Simulation summary

Calculations on Ba3Pt8Cu intermetallic in R3m with r2SCAN meta-GGA yield a unscreened plasma energy of free electrons of 3.78 eV, a least unscreened plasma energy over polarisations of 3.67 eV, a lowest plasmon of 11.58 eV, a plasmonic quality −ε1/ε2 at 633 nm of 0.06, a sunlight absorbed by an opaque piece of 45 % and a daylight through a 10 nm film of 25 %. Calculations on YPt2In intermetallic in P63/mmc with r²SCAN with the coupling to phonons yield a Sommerfeld coefficient γ in r2SCAN of 8.18 mJ/(mol K²). Calculations on Ca3PtSn5 intermetallic in P-62m with r2SCAN meta-GGA yield an interband ε2 (3 eV) of 11 and an interband ε2 (5 eV) of 6.5. Calculations on ordered Cd0.25Hg0.25Zn0.5Se in P-42m with r2SCAN meta-GGA yield a lowest optical phonon at the zone centre (negative if imaginary) of 31.74 cm⁻¹. Calculations on barium bismuth sulfide (Ba2BiS3) in Immm with r²SCAN+rVV10 yield a nearest neighbours (Bi–S) of 2.65 Å and a nearest neighbours (Ba–S) of 3.09 Å. With HISS, we obtain for Sn3Si3Ge2 in Cm a volume of 26 Å³/atom. Calculations on GeHf2C3 in P3m1 with r²SCAN-L yield a hole mass (harmonic mean over directions) of 1.503 m_e. Calculations on O1-nickel dioxide (+4.5% shear strain between [11-20] and [0001]) with r²SCAN+D3(BJ) (remark: without LO-TO splitting) yield a highest zone-center phonon of 682 cm-1. Calculations on Ti3CoRh2 intermetallic in P4/mmm with r2SCAN meta-GGA yield a field gradient Vzz (Co) of 2.12 ×10²¹ V/m², a field gradient's asymmetry (Co) of 0.00, a quadrupole coupling size (Co) of 21.5 MHz, a highest NQR line (Co) of 4.60 MHz, a field gradient Vzz (Rh) of -1.56 ×10²¹ V/m² and a field gradient's asymmetry (Rh) of 0.00. Calculations on yttrium tin telluride (Y5SnTe5) in C2/m with r²SCAN+rVV10 yield a shear modulus of 33.3 GPa, a Young's modulus of 82.2 GPa, a Poisson ratio of 0.24, a density of 5.74 g/cm³, a hydrostatic bulk modulus of 51.6 GPa and a universal anisotropy index of 1.1. With r²SCAN + SOC, we obtain for Cu3POSe3 in Cm (remark: The undoped crystal's own electrons and holes change the coefficient by 10 μV/K or more up to 10¹⁸ per cm³ at 600 K and up to 10¹⁹ at 900 K, and the second set's often at heavier doping and lower temperature too. Those values, of which some even have their sign reversed, hang on the gap, and on giving electrons and holes the same relaxation time. r2SCAN usually makes a gap too narrow. HSE06 gives these bands a gap of 1.28 eV) a undoped conductivity over relaxation time (third, 300 K) of 5e-05 ×10¹⁸ per Ω m s, a undoped conductivity over relaxation time (third, 600 K) of 0.015 ×10¹⁸ per Ω m s and a undoped conductivity over relaxation time (third, 900 K) of 0.13 ×10¹⁸ per Ω m s. Calculations on ZnCd5Se3Te3 in P3m1 with r2SCAN meta-GGA yield a lowest optical phonon at the zone centre (negative if imaginary) of 19.72 cm⁻¹, a mean lattice thermal conductivity at 300 K of 3.849 W/(m K), a lattice thermal conductivity across the c axis at 300 K of 4.149 W/(m K) and a mean lattice thermal conductivity at 300 K with a single isotope of each element of 3.900 W/(m K). With r2SCAN meta-GGA, we obtain for Co6Ta7 μ phase a highest phonon frequency of 324 cm-1, a mean phonon frequency of 166 cm-1, a Debye temperature of the mean phonon frequency of 318 K, a widest phonon gap of 10 cm-1, a zero point energy of 30.8 meV/atom and an isochoric specific heat at 298 K of 0.189 J/(g K). Calculations on Li3Cr2TiSe6 in C2/m with r²SCAN shifted to the HSE06 gap yield a computed onset above band gap of 0.10 eV, an onset of direct absorption at 10 per μm of 1.67 eV, a direct absorption at 589 nm of 11 per μm and an efficiency of an ideal solar cell 0.5 μm thick by direct absorption of 28.5 %. With r2SCAN meta-GGA, we obtain for Ir2P on a GaN (0001) substrate an interface energy of 1.37 J/m². Calculations on a (10-11) slab of Fe3Rh4Zn intermetallic in R-3m (top layer Rh, then Fe, Rh, Fe, Rh and Fe and, on the other side, top layer Zn, then Rh) with r2SCAN meta-GGA yield a mean surface energy of 2.42 J/m² and a mean tensile surface stress averaged over directions of 2.2 N/m. With HISS, we obtain for Hf2ZrGa3 intermetallic in Cmmm a volume of 18 Å³/atom. With PET-MAD-S 1.6+D3(BJ) (machine-learned potential), we obtain for a sheet of YInSe3 in R3m (3 layers) a cleavage energy of 0.5 J/m2. Calculations on the Sb (0001)–AlF3 (11−20) interface with r²SCAN+rVV10 with HSE06 band edges yield an electron barrier of 1.93 eV. With r²SCAN+rVV10, we obtain for AgCdSb in F-43m a shear modulus of 11.5 GPa, a Young's modulus of 32.8 GPa, a Poisson ratio of 0.42, a density of 7.98 g/cm³, a hydrostatic bulk modulus of 72.1 GPa and a universal anisotropy index of 1.3. Calculations on rhombohedral Ge4As2Te7 (0001) on a monoclinic MnPS3 (001) substrate with r²SCAN+rVV10 yield a shortest distance across of 3.60 Å. With r²SCAN+rVV10, we obtain for non-crystalline Hf0.62Mg0.17Zr0.15Si0.06O1.544N0.191 (remark: a learned potential made the glass) a Cahill-Pohl minimum thermal conductivity at 300 K of 0.94 W/(m K), a Cahill-Pohl minimum thermal conductivity at high temperature of 1.0 W/(m K), a longitudinal speed of sound of 4.86 km/s and a transverse speed of sound of 2.61 km/s. Calculations on hole transport in ordered Ba0.5Ca0.5As in P-62m with r²SCAN + SOC (remark: The undoped crystal's own electrons and holes change the coefficient by 10 μV/K or more up to 10¹⁹ per cm³ at 300 K, up to 10²⁰ at 600 K and up to 10²⁰ at 900 K, and the second set's often at heavier doping and lower temperature too. Those values, of which some even have their sign reversed, hang on the gap, and on giving electrons and holes the same relaxation time. r2SCAN usually makes a gap too narrow. HSE06 gives these bands a gap of 0.46 eV) yield a Seebeck coefficient at 300 K (doping 1e+18 per cm³) of -12 μV/K, a Seebeck coefficient at 300 K (doping 1e+19 per cm³) of 237 μV/K, a Seebeck coefficient at 300 K (doping 1e+20 per cm³) of 98 μV/K and a Seebeck coefficient at 300 K (doping 1e+21 per cm³) of 45 μV/K. With r2SCAN meta-GGA, we obtain for scheelite-type lithium scandium tetrafluoride(112) surface (top layer F, then F and F, from the bulk band edges) a surface ionization energy of 9.6 eV. Calculations on selenium(IV) oxide (SeO2) in P41212 with r2SCAN meta-GGA (remark: has imaginary modes; without LO-TO splitting) yield a highest zone-center phonon of 862 cm-1. With r2SCAN meta-GGA, we obtain for gold tin antimonide (Au6SnSb) in I4/mmm a states at Fermi level with spin-orbit coupling of 0.19 per eV per atom. With r2SCAN meta-GGA, we obtain for nickel arsenide (Ni2As) in Cmc21 a colour CIELAB (L*) of 80, a colour CIELAB (a*) of -3, a colour CIELAB (b*) of 9 and a colour CIELAB (C*) of 9. With r²SCAN+rVV10, we obtain for R32 Ni3Se2(01-12) on R-3m GeSb2Te4(0001) a shortest distance across of 3.30 Å and an interface dipole of 0.21 eV. With r2SCAN meta-GGA, we obtain for CN in Pnnm an electrons per atom (filled shells, C 2p) of 1.8, a band centre from the valence band top (filled shells, C 2p) of -8.59 eV, an electrons per atom (filled shells, N 2p) of 3.3 and a band centre from the valence band top (filled shells, N 2p) of -5.70 eV. Calculations on Cs2Sb3O(PO4)3 in P-1 with r2SCAN meta-GGA yield an isochoric specific heat at 298 K of 0.398 J/(g K). With r2SCAN meta-GGA, we obtain for In3AgPt2YLa2 in Amm2 a volume of 24 Å³/atom. Calculations on NbSrNO2 in P4mm with DFT (PBEsol) yield a lowest optical phonon at the zone centre (negative if imaginary) of 129.9 cm⁻¹, a mean electronic relative permittivity of 5.744 and a long-wavelength refractive index (mean over directions) of 2.397.